First-principles data

According to r²SCAN, Ti₃Si₂ [No. 127] has a ΔEf of -0.80 eV per atom.